Simulation summary

Calculations on triclinic In1 La1 N5 Sc3 (P1, #1) with r²SCAN yield a unit cell volume of 1147 Å³ and a number of formula units Z of 8.

With r²SCAN, we obtain for hexagonal Ni2 Pd1 Se3 (P63/mcm, #193) a unit-cell volume (12 atoms) of 202.1 Å³.

Calculations on TlBi2AsTe2 (P-3m1) with r2SCAN+rVV10 yield a unit cell volume of 189.5 Å³ and a number of atoms in the cell of 6.

Calculations on trigonal Br2 Cl1 Cr1 Cs1 (P3121, #152) with r²SCAN yield a unit-cell volume (Z = 3) of 430.9 Å³.